Crystal & Space group & Theory & Result \\
\hline
trigonal bismuth tribromide (BiBr$_{3}$) & #147 & PET-OMat-S+D3(BJ) (machine-learned potential) & conventional cell volume 905.9 Å³; number of atoms in the cell 24 \\
chalcopyrite copper gallium telluride & #122 & PET-OMAD-S (machine-learned potential) & conventional cell volume 430.8 Å³; number of atoms in the cell 16 \\
Rb2KFeF6 & Fm-3m & WC & conventional cell volume 695.2 Å³; number of formula units Z 4 \\
CeFeNiSi & Cmcm & PET-OMat-S (machine-learned potential) & conventional cell volume 259.0 Å³; number of formula units Z 4 \\
Pd4Zn3Al & I4/mmm & r²SCAN+SOC & conventional cell volume 223.8 Å³; number of atoms in the cell 16; volume per atom 13.99 Å³ \\
Sb4S5 & P21 & r²SCAN+rVV10 & conventional cell volume 525.4 Å³; number of formula units Z 2 \\
cubic RhAsSe & #198 & DFT-r2SCAN & conventional cell volume (12 atoms) 212.7 Å³ \\
rhombohedral Li$_{4}$Au$_{2}$GaPb & #160 & DFT-PBEsol & conventional cell volume (hexagonal axes) 394.9 Å³; number of formula units Z 3 \\